Computed values

Zn10Ag2Ca [Fmmm] by DFT (r2SCAN) => bulk modulus 82 GPa
K2CdGeSe4 [I-4], (100) surface, 7.5 Å film by HISS => computed direct gap Eg,dir 2.822 eV
AlGa2Ca8 [C2/m] by DFT (r2SCAN) => magnetization M 0.07 Bohr magnetons per atom
PbRb2Cl6 [Fm-3m] by r2SCAN+rVV10 => electron density-of-states effective mass 0.40 m0, effective conduction band density of states (300 K) 6.4e+18 per cm³, energy separation to the next conduction band 4.89 eV, hole effective mass 2.1 m0, hole DOS effective mass 7.8 m0, effective density of states for holes at room temperature 5.5e+20 per cm³
melilite-type ZnSr2Ge2OS6 by r2SCAN+SOC => Eg (r2SCAN+SOC) 2.87 eV; vs experiment: band gap 3.73 eV (tetragonal)
Cu8Ge2As [Immm] by DFT (r2SCAN) => color coordinate L* 70, CIELAB a* (+ red, − green) 4, CIELAB yellow-blue coordinate b* -11, colour coordinate C* (CIELAB) 11
Np3MnLi4Se8 [R-3m] by DFT (r2SCAN) => average net Bader charge per Li atom 0.91 e, average net Bader charge per Mn atom 1.19 e, average net Bader charge per Np atom 1.82 e, average net Bader charge per Se atom -1.29 e
Bi4SeS2 [R-3m] by r2SCAN+rVV10 => electric field gradient Vzz at Se 4.18 ×10²¹ V/m², Se quadrupolar asymmetry parameter ηQ 0.00, electric field gradient Vzz at S -3.77 ×10²¹ V/m², S quadrupolar asymmetry parameter ηQ 0.00, magnitude of e²qQ/h at the S site 6.33 MHz, highest nuclear quadrupole resonance frequency of sulfur 3.17 MHz
In2Te3Se2 [C2/m] by r2SCAN+rVV10 => bulk modulus 21 GPa
RuSi(110) (P213) deposited on CaF2(110) (Fm-3m) by r2SCAN+rVV10 => work of separation (WoS) 0.49 J m⁻², smallest cross-interface atomic separation 1.72 Å, interface dipole Δ 2.75 eV
zircon VLuO4, biaxial ε∥ = +1.6%, (001) plane by hybrid DFT (HSE06) => lowest zone-centre optic mode frequency (negative when imaginary) 102.0 cm^-1
InGaSe3 [C2/m], sheet, 2 layers by HSE03 => electron effective mass m* 0.20 m0
Ni2CoFe [I4/mmm], (110)-oriented surface by DFT (r2SCAN) => surface formation energy 2.65 J m⁻²
InP3O9 [Cc], hole-type charge carriers by r2SCAN+SOC (remark: The holes are so heavy that they may hop rather than move in bands, which the calculation assumes) => highest power factor normalised by the relaxation time at room temperature 4.8 ×10¹⁰ W/(m K² s), highest power factor normalised by the relaxation time at 600 K 5.4 ×10¹⁰ W/(m K² s), highest power factor normalised by the relaxation time at 900 K 5.4 ×10¹⁰ W/(m K² s)
Sr3PbS4 [P4/mmm] by DFT (PBEsol) => lowest zone-centre optic mode frequency (negative when imaginary) 43.04 cm^-1, average high-frequency dielectric constant 7.063, n∞ (orientational average) 2.658
Fm-3m YH2(111) on Cmcm Al2TiO5(010) by r2SCAN+rVV10 => smallest cross-interface atomic separation 1.75 Å, interface dipole Δ -1.81 eV
IrNO2F6 [Cmmm] by r2SCAN+D3(BJ) => magnetization M 0.20 Bohr magnetons per atom
WP3O9 [Cc] by r2SCAN+U => electron effective mass m* 0.52 m0
alpha-Si3N4 [P31c] by DFT (r2SCAN) => highest polar LO phonon frequency 1126 cm^-1
Ir3NiSc4 [I4/mmm] by DFT (r2SCAN) => elastic modulus c11 249 GPa, elastic modulus c12 99.0 GPa, elastic modulus c13 136 GPa, elastic modulus c33 213 GPa, elastic modulus c44 78.9 GPa, elastic modulus c66 67.9 GPa
Sb2SiTe4 [R-3m] by HSE06+D3 => volumetric mass density 6.59 g/cm^3, decomposition energy ΔEd (compound minus competing phases) 82 meV/atom
Au2EuSi2 [I4/mmm] by DFT (r2SCAN) => density of electronic states at εF 0.47 per eV per atom
Al2AuSc [P4/mmm] by DFT (r2SCAN) => Sc-3d N(EF) per eV per Sc atom 0.62, Au-5d N(EF) per eV per Au atom 0.11, Al-3p N(EF) per eV per Al atom 0.21
ScI4 [P-1] by r2SCAN+rVV10 => electric field gradient Vzz at Sc -1.84 ×10²¹ V/m², Sc quadrupolar asymmetry parameter ηQ 0.16, magnitude of e²qQ/h at the Sc site 9.81 MHz, highest nuclear quadrupole resonance frequency of scandium 2.10 MHz
Mg3Li2Si2 [R3m] by r2SCAN shifted to the HSE06 gap => computed E_onset − Eg 1.00 eV, direct absorption onset at α = 10 μm⁻¹ 2.23 eV, α_direct at λ = 589 nm 8.3 per μm, ideal solar cell efficiency for a 0.5 μm thick absorber with direct absorption only 3.9 %
Al2Ca3P4 [C2/c] by QSGW with the vertex => bandgap Eg (QSGW + vertex) 2.39 eV, minimum vertical gap Eg,dir at the vertex-corrected QSGW level 2.39 eV
CrLiP2O7 [P21] by hybrid DFT (HSE06) => computed energy gap 4.67 eV
Pm2NdNa3S6 [C2/m] by DFT (r2SCAN) => 5d-projected electron count per Nd site in the occupied bands 1.8, 5d-projected electron count per Pm site in the occupied bands 1.8, 3p-projected electron count per S site in the occupied bands 4.9, occupied S 3p band centre relative to the VBM -1.33 eV
AmMnS3 [Pnma] by DFT (r2SCAN) => local magnetic moment on Mn 3.62 μ_B, local magnetic moment on Am 6.15 μ_B
cubic perovskite AlNdO3, conduction electrons by hybrid DFT (HSE06) => S (300 K, doping 1e+18 cm⁻³) -437 μV K⁻¹, S (300 K, doping 1e+19 cm⁻³) -244 μV K⁻¹, S (300 K, doping 1e+20 cm⁻³) -86 μV K⁻¹
GaPdYCa [Amm2] by DFT (r2SCAN) => Im ε_inter at ħω = 0.5 eV 61, Im ε_inter at ħω = 0.75 eV 47, Im ε_inter at ħω = 1 eV 41, Im ε_inter at ħω = 1.25 eV 30, Im ε_inter at ħω = 1.5 eV 18, Im ε_inter at ħω = 2 eV 12
LaPt2Si2 [I4/mmm] by DFT (r2SCAN) => cell volume per atom 18.4 Å³/atom